Calculated properties

Zn<sub>4</sub>Rh<sub>5</sub>Nb (space group P4/mmm, No. 123) was studied in r2SCAN, where its L* equals 78, its redness (a*) equals -1, its color parameter b* equals 2 and its CIELAB chroma C* equals 3.